Computed values

Within DFT (r2SCAN), barium terbium palladium oxide (BaTb2PdO5) (P4/mbm) is found to have an entropy of lattice vibrations at 50 K of 19.8 J/(mol K), an entropy of lattice vibrations at 100 K of 68.4 J/(mol K), an entropy of lattice vibrations at 200 K of 160.2 J/(mol K), an entropy of lattice vibrations at 298 K of 229.5 J/(mol K), an entropy of lattice vibrations at 600 K of 371.7 J/(mol K) and an entropy of lattice vibrations at 1000 K of 482.4 J/(mol K). yttrium gallium oxide (Y4Ga2O) (P2_1/m) was studied in DFT (r2SCAN), where its E_above_hull equals 60 meV per atom, its cohesive energy equals 4.90 eV atom⁻¹, its DOS at the Fermi level equals 0.33 per eV per atom, its Sommerfeld constant without mass enhancement equals 5.46 mJ/(mol K²) and its mass density equals 4.97 g/cm^3. Within r2SCAN+U, Ca1 Mn1 O12 P4 (C2/c) is found to have a constant-volume heat capacity (Cv, 50 K) of 50 J/(mol K), a constant-volume heat capacity (Cv, 100 K) of 121 J/(mol K), a constant-volume heat capacity (Cv, 200 K) of 223 J/(mol K), a constant-volume heat capacity (Cv, 298 K) of 286 J/(mol K), a constant-volume heat capacity (Cv, 600 K) of 382 J/(mol K) and a constant-volume heat capacity (Cv, 1000 K) of 421 J/(mol K). Within DFT (r2SCAN), TiMnNiAl intermetallic (F-43m) is found to have a constant-volume heat capacity (Cv, 50 K) of 7.2 J/(mol K), a constant-volume heat capacity (Cv, 100 K) of 37.6 J/(mol K), a constant-volume heat capacity (Cv, 200 K) of 74.8 J/(mol K), a constant-volume heat capacity (Cv, 298 K) of 87.2 J/(mol K), a constant-volume heat capacity (Cv, 600 K) of 96.4 J/(mol K) and a constant-volume heat capacity (Cv, 1000 K) of 98.4 J/(mol K). SrTi2Pt2 intermetallic (I4/mmm) was studied in DFT (r2SCAN), where its E_above_hull equals 25 meV per atom, its cohesive energy equals 5.35 eV atom⁻¹, its DOS at the Fermi level equals 0.63 per eV per atom, its Sommerfeld constant without mass enhancement equals 7.40 mJ/(mol K²), its mass density equals 9.10 g/cm^3 and its formation enthalpy with spin-orbit coupling equals -0.841 eV atom⁻¹. Within r2SCAN+rVV10, Ga2 Mg1 S2 Se2 (R-3m) is found to have an entropy of lattice vibrations at 50 K of 20.3 J/(mol K), an entropy of lattice vibrations at 100 K of 67.2 J/(mol K), an entropy of lattice vibrations at 200 K of 151.9 J/(mol K), an entropy of lattice vibrations at 298 K of 212.1 J/(mol K), an entropy of lattice vibrations at 600 K of 328.3 J/(mol K) and an entropy of lattice vibrations at 1000 K of 416.5 J/(mol K). MgAgIn (F-43m) was studied in DFT-PBEsol, where its lowest Γ-point phonon frequency excluding acoustic modes (imaginary reported as negative) equals 134.1 1/cm, its mean linear thermal expansivity at 300 K equals 17.09 10⁻⁶/K, its average Grüneisen parameter at 300 K equals 1.686, its constant-pressure heat capacity at 300 K equals 74.82 J/(mol K) and its entropy S at T = 298.15 K equals 121.11 J/(mol K). Within PBEsol+DMFT, Hf2CoN2 (Fmmm) is found to have a linear specific heat coefficient γ of 8.350 mJ/(mol K²).